Computed values

NbHf2Se2Te4 (No. 156), ε_biax = +1.5% in the (0001) plane by PBEsol+DMFT => largest lasting moment of a d shell in the paramagnet 0.298 μB, largest instantaneous moment of a d shell 1.795 μB, mass enhancement of the quasiparticles 1.147
Y2Cu2Zn (P4/mbm) by r2SCAN meta-GGA => electrons per atom (filled shells, Y 4d) 2.4, band centre from the Fermi level (filled shells, Y 4d) -2.01 eV, electrons per atom (filled shells, Cu 3d) 9.7, band centre from the Fermi level (filled shells, Cu 3d) -3.47 eV, electrons per atom (filled shells, Zn 3d) 10, band centre from the Fermi level (filled shells, Zn 3d) -7.00 eV
amorphous Ge0.3333O0.6667, La incorporated on the Ge site by HSE06 hybrid DFT (remark: this method failed its lab check; a learned potential made the glass) => standard deviation over sites of the transition level above valence band (0/-1) 0.26 eV
BiAl2S4 (P4/nnc) by HSE06+D3 => theoretical least direct gap 3.42 eV, density 4.10 g/cm³, energy above competing phases 24 meV/atom
Sr4NaSb3O12 (No. 14), calculated at 300 K by r2SCAN meta-GGA => median free path (heat carriers) 25 nm, median speed (heat carriers) 2.9 km/s, median lifetime (heat carriers) 6.7 ps
AcCl3 (No. 176) by r2SCAN+rVV10 shifted to the HSE06 gap => onset of direct absorption at 1 per μm 6.92 eV, theoretical onset above band gap 0.55 eV, onset of direct absorption at 10 per μm 7.28 eV, direct absorption at 589 nm 0.00 per μm, efficiency of an ideal solar cell 0.5 μm thick by direct absorption 0.0 %
InMgYS4 (No. 74), S monovacancy, Wyck. 8h, x/a = 0, y/b = 0.02, z/c = 0.25 by DD-RSH-CAM (remark: further charges may be stable) => transition level above valence band (+2/0) 1.87 eV, transition level below conduction band (+2/0) 0.35 eV
In6Ir6Ca (No. 71) by r2SCAN meta-GGA => reflectance (450 nm) 50 %, reflectance (550 nm) 58 %, reflectance (633 nm) 56 %, reflectance (650 nm) 55 %
NdRhGe2 (Cmcm) by r2SCAN meta-GGA => elastic constant (C44) 42.7 GPa, elastic constant (C55) 26.1 GPa, elastic constant (C66) 47.7 GPa
Ga4MnZnSe8 (No. 5), calculated at 600 K by r2SCAN+rVV10 => frequency below which heat is carried in 100 nm grains (50%) 43 cm-1, frequency below which heat is carried in 100 nm grains (90%) 84 cm-1
VY2O5 (No. 15) by r2SCAN+U => volume 14.0 Å³/atom
Co2LiIO6 (No. 146) by PET-OMat-S (machine-learned potential) => shear modulus (Hill average) 68.51 GPa, Young's modulus (Hill average) 172.0 GPa, elastic constant C11 229.6 GPa, elastic constant C12 106.7 GPa, elastic constant C13 66.50 GPa, elastic constant C33 151.8 GPa